Compound & Symmetry & Case & Method & Remark & Result \\
\hline
Mg4Ir7As6 & Im-3m, no. 229 & - & r2SCAN & - & field gradient Vzz (Mg) 3.25 ×10²¹ V/m²; field gradient's asymmetry (Mg) 0.00; quadrupole coupling size (Mg) 15.6 MHz; highest NQR line (Mg) 4.69 MHz; field gradient Vzz (As) -1.31 ×10²¹ V/m²; field gradient's asymmetry (As) 0.00 \\
Na5NiO2(CO3) & Pmm2, no. 25 & - & r²SCAN+U shifted to the HSE06 gap & - & onset of direct absorption at 1 per μm 3.52 eV; calculated onset above band gap 0.66 eV; onset of direct absorption at 10 per μm 3.80 eV; direct absorption at 589 nm 0.00 per μm; efficiency of an ideal solar cell 0.5 μm thick by direct absorption 2.0 % \\
CaC4O4 & I41/amd & - & r2SCAN & - & electron Frohlich coupling 6.02; hole Frohlich coupling 8.14; mean longitudinal polar phonon 45 meV \\
6H-A Ba3NiSb2O9 & - & - & r²SCAN+U & - & mean phonon frequency (Ba) 99 cm-1; mean phonon frequency (Ni) 201 cm-1; mean phonon frequency (Sb) 243 cm-1; mean phonon frequency (O) 393 cm-1 \\
HfNb2C3 & C2/m, no. 12 & (131) face & r2SCAN & - & surface energy 1.67 J/m2 \\
AgNO3 & R3m, no. 160 & holes & HSE06+SOC & - & Seebeck coefficient at 600 K (doping 1e+18 per cm³) 817 μV/K; Seebeck coefficient at 600 K (doping 1e+19 per cm³) 619 μV/K; Seebeck coefficient at 600 K (doping 1e+20 per cm³) 421 μV/K; Seebeck coefficient at 600 K (doping 1e+21 per cm³) 227 μV/K \\
CaZn2 & Imma, no. 74 & - & r2SCAN & - & elastic constant (C44) 24.3 GPa; elastic constant (C55) 33.7 GPa; elastic constant (C66) 18.0 GPa \\
Cr5B3 & I4/mcm, no. 140 & (102) face, no spin & r2SCAN & - & surface energy 3.50 J/m2 \\
F-43m ZnTe(110) on I-42d CuInSe2(110) & - & - & HSE06 & - & valence offset (film less substrate) 0.08 eV \\
MnTa3S6 & P6322 & - & r2SCAN & - & log moment slope with log volume 0.27; hydrostatic bulk modulus 74.5 GPa \\
BaCo6As2 & P4/mmm & +2.4% biaxial strain in the (001) plane, other dimensions held & r2SCAN & - & density of states within about 0.2 eV of the Fermi level 0.769 states/eV per atom; spin polarisation near the Fermi level -54.87 %; largest spin moment on one atom 2.075 μB \\
CaCl2F2 & C2/m, no. 12 & - & r²SCAN+rVV10 shifted to the HSE06 gap & - & onset of direct absorption at 1 per μm 4.95 eV; calculated onset above band gap 0.69 eV; onset of direct absorption at 10 per μm 6.63 eV; direct absorption at 589 nm 0.00 per μm; efficiency of an ideal solar cell 0.5 μm thick by direct absorption 0.0 % \\
USCl9 & P212121, no. 19 & - & r²SCAN+rVV10 & - & energy above hull 0.0 meV/atom; cohesive energy 3.18 eV/atom; density 3.17 g/cm³; formation energy with spin-orbit coupling -1.288 eV/atom \\
MgCu5Zn2 & P4/mmm, no. 123 & - & r2SCAN & - & formation energy -0.06 eV/atom \\
Mo2Ir3B5 & Imm2, no. 44 & - & r2SCAN & - & unscreened plasma energy of free electrons 4.10 eV; least unscreened plasma energy over polarisations 3.52 eV; sunlight absorbed by an opaque piece 42 %; daylight through a 10 nm film 19 %; width of hyperbolic range 0.00 eV; mean interband ε2 from 800 to 2500 nm 41 \\
LaPd2In & P63/mmc, no. 194 & - & r2SCAN & - & plasma frequency 4.76 eV; rms Fermi velocity 6.24 ×10⁵ m/s; resistivity times mean free path 14.2 ×10⁻¹⁶ Ω m²; lowest plasma frequency 3.56 eV; highest plasma frequency 5.26 eV; resistivity times mean free path along best axis 11.9 ×10⁻¹⁶ Ω m² \\
Na2HgIn2Br6 & C2/m, no. 12 & - & r²SCAN+rVV10 & - & electron density of states mass 0.57 m_e; effective density of conduction states at 300 K 1.1e+19 per cm³; distance to the next conduction band 1.03 eV; hole mass 2.4 m_e; hole density of states mass 4.6 m_e; effective density of valence states at 300 K 2.4e+20 per cm³ \\
FeNi9Zn2 & P4/mmm, no. 123 & - & rSCAN & - & magnetic moment 0.64 μB/atom \\
Rb2KBiF6 & Fm-3m & - & r²SCAN shifted to the HSE06 gap & - & onset of direct absorption at 10 per μm 6.24 eV; direct absorption at 589 nm 0.00 per μm; efficiency of an ideal solar cell 0.5 μm thick by direct absorption 0.0 % \\
Ti3Te2Se2 & C2/m, no. 12 & - & r2SCAN & - & net spin moment (with spin-orbit coupling) 0.51 μB per formula unit \\
BaZnOS & Cmcm, no. 63 & Ba and Zn on each other's sites, charge: 0 & r2SCAN & ends as another defect, in which an exchanged atom lies far from the site that it was given & energy to exchange two nearby atoms 4.56 eV \\
BaSrIn2Cl6 & R3, no. 146 & - & r²SCAN+rVV10 & - & electron density of states mass 3.1 m_e; effective density of conduction states at 300 K 1.4e+20 per cm³; distance to the next conduction band 0.18 eV; hole mass 2.1 m_e; hole density of states mass 2.5 m_e; effective density of valence states at 300 K 9.8e+19 per cm³ \\
NiAl3 & Pmmm & -2.4% biaxial strain in the (010) plane & r2SCAN & - & density of states within about 0.2 eV of the Fermi level 0.399 states/eV per atom; mean Fermi velocity 7.380 10⁵ m/s; energy relative to the unstrained cell 11.41 meV/atom; mean in-plane stress, positive in tension -5.811 GPa \\
Hf2Mn3Ga & R-3m, no. 166 & - & r2SCAN & metallic, and in good metals electrons carry most of the heat & bulk over shear modulus 1.17; longitudinal sound speed 4.61 km/s; transverse sound speed 2.91 km/s; mean sound speed 3.21 km/s; Debye temperature 377 K; minimum lattice thermal conductivity 0.91 W/(m K) \\
VGe2 & I4/mmm & - & r2SCAN & - & volume 14.5 Å³/atom \\
Y2HfN3 & P-3m1 & - & r2SCAN & - & bulk modulus 204 GPa \\
SnMoO2 & C2/m, no. 12 & - & r2SCAN & - & width of the hyperbolic range of photon energy 1.87 eV; chroma C* 7; lightness L* 75; redness a* 6; yellowness b* 4; least plasma energy over polarisations 0.57 eV \\
BaGd2Si3O10 & P21/m, no. 11 & - & r²SCAN and HSE06 & - & electronic permittivity 3.00; ionic permittivity 7.60; refractive index 1.73; birefringence 0.026; reflectance below the gap 0.072; electronic polarisability 21.2 Å³ per formula unit \\
K2CdFeO4 & I-4, no. 82 & - & r²SCAN+U & - & magnetic moment 0.00 μB/atom \\
CuP2 & P21/c, no. 14 & (100) face, Cu-terminated, with P beneath, from the bulk band edges & HSE06 & - & surface ionization energy 4.51 eV \\
Ni3Sn-type Ni3In & - & Na replacing In, 1 in 6 & HSE03 & doubtful & net spin moment of the cell 10.49 μB \\
Ag3IO6 & C2/m, no. 12 & - & r2SCAN & - & field gradient Vzz (I) -11.3 ×10²¹ V/m²; field gradient's asymmetry (I) 0.06; quadrupole coupling size (I) 189 MHz; highest NQR line (I) 56.5 MHz \\